[HISS] AgNCO (space group #11), -1% (001) biaxial strain: theoretical min. direct gap = 5.354 eV